Task: estimate the MACE-MPA-0 (machine-learned potential) result for ZrHf4C4P (R3m, No. 160).
Answer: unit cell volume (hexagonal axes) 407.5 Å³ and number of atoms in the cell 30

Q: What does rVV10 give for IrCrS (Cmcm, No. 63)?
A: The unit cell volume is 203.2 Å³ and the number of atoms in the cell is 12.

Q: What does r2SCAN give for Hf3Si4SbTe (Cmcm, No. 63)?
A: The unit cell volume (36 atoms) is 677.5 Å³.

Q: What does r2SCAN give for NaSr4YAlCm(BO3)6 (P1, No. 1)?
A: The unit cell volume is 379.8 Å³ and the number of atoms in the cell is 32.

Q: What does r²SCAN+rVV10 give for AlYTeO6 (P-31c, No. 163)?
A: The unit cell volume (18 atoms) is 211.7 Å³.

Q: What does r2SCAN give for BiIn2Au6Sb3 (Pm, No. 6)?
A: The unit cell volume is 283.7 Å³ and the number of formula units Z is 1.

Task: estimate the PBEsol result for GaCoMg (P4/nmm, No. 129).
Answer: unit cell volume (6 atoms) 92.86 Å³

Task: estimate the PBE result for PbGeTi2O6 (I4mm, No. 107).
Answer: unit cell volume 279.8 Å³ and number of formula units Z 2

Task: estimate the optB88-vdW result for ordered Hf0.5Zr0.5S0.5Se1.5 (P3m1, No. 156).
Answer: unit cell volume 148.8 Å³ and number of atoms in the cell 6

Q: What does LDA give for In2Ga3AsBi4 (R3m, No. 160)?
A: The unit cell volume (hexagonal axes) is 933.8 Å³ and the number of formula units Z is 3.

Q: What does PET-OMat-S (machine-learned potential) give for WCdSr2S6 (I4/m, No. 87)?
A: The unit cell volume is 466.8 Å³ and the number of formula units Z is 2.

Q: What does PBEsol give for Pd2Zr4O (Fd-3m, No. 227)?
A: The unit cell volume is 1900 Å³ and the number of atoms in the cell is 112.

Task: estimate the r²SCAN+U result for Mo2CrCuO8 (P-1, No. 2).
Answer: unit cell volume (12 atoms) 184.1 Å³

Q: What does MS0 give for Ca2SiGeO6 (Fm-3m)?
A: The unit cell volume (40 atoms) is 391.7 Å³.

Q: What does r2SCAN give for Ni3Sn-type Pt3U (remark: doubtful)?
A: The unit cell volume (Z = 2) is 142.6 Å³ and the volume per atom is 17.82 Å³.

Q: What does PET-OMat-S (machine-learned potential) give for Sc3Co6AlIn2 (C2/m)?
A: The unit cell volume is 347.0 Å³ and the number of formula units Z is 2.

Q: What does r2SCAN give for SnP (Cmcm)?
A: The unit cell volume is 184.9 Å³ and the number of atoms in the cell is 8.

Q: What does SevenNet-0+D3(BJ) (machine-learned potential) give for Zr2SrBaO6 (P4/mmm, No. 123)?
A: The unit cell volume is 148.5 Å³ and the number of formula units Z is 1.

Q: What does r2SCAN give for Nb2Hf6C7 (Fm-3m, No. 225)?
A: The unit cell volume (Z = 4) is 770.4 Å³.

Task: estimate the r2SCAN result for Ca3SiO4Cl2 (P21/c, No. 14).
Answer: unit cell volume (40 atoms) 657.2 Å³

Q: What does r2SCAN give for AlCrWC (P63mc, No. 186)?
A: The unit cell volume is 96.93 Å³ and the number of atoms in the cell is 8.

Q: What does PET-OMat-S (machine-learned potential) give for Sn2BiNi4Sb (I4/mmm, No. 139)?
A: The unit cell volume is 297.6 Å³ and the number of atoms in the cell is 16.

Q: What does HSE06 give for InZnF6 (R-3, No. 148)?
A: The unit cell volume (hexagonal axes, Z = 3) is 367.2 Å³.

Q: What does r2SCAN give for MoNb2Na2O6 (C2221, No. 20)?
A: The unit cell volume (44 atoms) is 510.8 Å³ and the volume per atom is 11.61 Å³.